Calculated properties

| compound | symmetry | system | theory | Sommerfeld constant [mJ/(mol K²)] |
|---|---|---|---|---|
| CoGe | Pnma | (100) surface, 10.7 Å film | PBEsol+DMFT | 17.750 |